RbK4CuSb2 in R-3m by PBEsol → cell volume V (hexagonal axes, 24 atoms) 850.3 Å³
HfZrTi2O8 in I-4 by PBEsol → cell volume V 252.7 Å³, number of formula units Z 2
ordered Rb1.5K0.5USe3 in C2/m by r2SCAN+rVV10 → cell volume V 785.5 Å³, number of atoms in the cell 24, volume per atom 32.73 Å³
ordered Al0.5In0.5P0.25As0.25Sb0.5 in Cm by PBEsol → cell volume V (16 atoms) 443.3 Å³, volume per atom 27.71 Å³
MgNiMnO4 in Pmma by r2SCAN+U → cell volume V (Z = 2) 143.2 Å³, volume per atom 10.23 Å³
LuMgIrPd in F-43m by PBE → cell volume V (Z = 4) 284.5 Å³
La2WO5(O2) in P3 by r2SCAN+rVV10 → cell volume V 390.9 Å³, number of formula units Z 3
Yb2Cu(BO3)2 in C2/m by r2SCAN → cell volume V (Z = 2) 235.8 Å³
Zn3CdO8 in R-3 by PBEsol → cell volume V (hexagonal axes) 371.1 Å³, number of formula units Z 3
Zn2Ti3O8 in C2/m by r2SCAN → cell volume V (Z = 2) 288.6 Å³, volume per atom 11.10 Å³
Y4RhGa3 in Pmm2 by r2SCAN → cell volume V (8 atoms) 185.6 Å³, volume per atom 23.20 Å³
MgAg2SnTe3Se in Ama2 by PET-OMat-S (machine-learned potential) → cell volume V 1050 Å³, number of formula units Z 4
Bi8Se3S9 in P-1 by HSE06+D3 → cell volume V 971.2 Å³, number of formula units Z 2
YbPdAu4 in F-43m by PBEsol → cell volume V 447.2 Å³, number of atoms in the cell 24
Cd5S4Se in R3m by PBE → cell volume V (hexagonal axes) 814.0 Å³, number of formula units Z 3
In2GaPSb2 in P3m1 by rSCAN → cell volume V 179.2 Å³, number of formula units Z 1
InSnO3 in P-31m by PBEsol+D3 → cell volume V (10 atoms) 172.2 Å³
CaSnF6 in Fm-3m by MS1 → cell volume V (Z = 4) 612.7 Å³
K2ZrTeO6 in Fm-3m by r2SCAN → cell volume V (40 atoms) 519.9 Å³
Sc3Ag2 in I4/mmm by PBEsol → cell volume V 203.8 Å³, number of formula units Z 2
Os in P6_3/mmc by r2SCAN → cell volume V (2 atoms) 28.02 Å³, volume per atom 14.01 Å³
ThPBr in R-3m by r2SCAN+D4 → cell volume V (hexagonal axes, 18 atoms) 559.8 Å³, volume per atom 31.10 Å³
NbPt2S2Se4 in P3m1 by rVV10 → cell volume V 196.6 Å³, number of atoms in the cell 9
Ir2SnB2 in I4/mmm by LDA → cell volume V (Z = 2) 126.5 Å³
C26H10F4S4 in P2_1/c by PET-MAD-S 1.6+D3(BJ) (machine-learned potential) → cell volume V 997.4 Å³, number of atoms in the cell 88, volume per atom 11.33 Å³
Cu2NiO3 in P2/c by r2SCAN+U → cell volume V (48 atoms) 480.0 Å³
Ca2LaPt2PdGa3 in Amm2 by PET-OMat-S (machine-learned potential) → cell volume V 379.0 Å³, number of atoms in the cell 18
CSc2 in P-3m1 by PBEsol → cell volume V 52.77 Å³, number of atoms in the cell 3
In2Ga2As3P in R3m by HSE06 → cell volume V (hexagonal axes) 608.8 Å³, number of atoms in the cell 24
Cs2UOCl5 in I4mm by r2SCAN+U → cell volume V 592.0 Å³, number of formula units Z 2
CsAu2Cl3 in Cmcm by PBE → cell volume V 793.1 Å³, number of atoms in the cell 24
Fe3O4 in F-43m by r2SCAN → cell volume V (56 atoms) 592.8 Å³